Computed values

We ran r2SCAN+rVV10 on a-Sn0.64Ga0.27Mg0.09O1.775 (remark: a learned potential made the glass) and found that its high-frequency dielectric constant ε∞ is 4.04 and its ε(0) is 13.7.